Calculated properties

| compound | space group | method | result |
|---|---|---|---|
| Hf3Ge4 | Cmcm | r²SCAN | cell volume (Z = 4) 510.0 Å³ |
| Ti2NbN3 | I4/mmm | PET-OMat-S (machine-learned potential) | cell volume (Z = 2) 121.8 Å³ |
| Sr2Pd3Sb2As | Immm | r²SCAN | cell volume (Z = 4) 757.1 Å³ |
| Gd2AsCl2 | P-3m1, No. 164 | r2SCAN+rVV10 | cell volume (5 atoms) 131.0 Å³; volume per atom 26.19 Å³ |